Calculated properties

* HfN<sub>3</sub>SnTi (P3m1): DFT-LDA volume of the unit cell (6 atoms) 76.32 Å³
* PtSbSe (P2<sub>1</sub>3): r2SCAN meta-GGA volume of the unit cell 261.1 Å³, number of atoms in the cell 12, volume per atom 21.76 Å³